DFT results

| Crystal | Symmetry | Case | Functional | Remark | Result |
|---|---|---|---|---|---|
| rock-salt CsF | - | Cs vacancy hopping, q = -1 | r²SCAN | - | migration energy for a nearest-neighbour jump of 4.25 Å 0.67 eV |
| orthorhombic NiSi | No. 62 | Si-vacancy-assisted migration of Si-site As | r²SCAN | - | ΔEm ([0 1 0] direction) 1.51 eV; highest TS energy among impurity hops 1.15 eV; Em (3D, upper bound) 1.89 eV |
| corundum Al2O3 | - | Cu hopping between interstitial positions, q = +2, unpaired electrons: 1 | RPA+ on r2SCAN's orbitals | this method missed its lab check | three-dimensional diffusion barrier 2.24 eV |
| ordered zinc-blende In0.5Ga0.5As | No. 115 | Ti hopping between interstitial positions, q = +2, unpaired electrons: 2 | r²SCAN | - | barrier to migration along the (0 0 1) plane 0.92 eV; Em (3D, upper bound) 1.10 eV |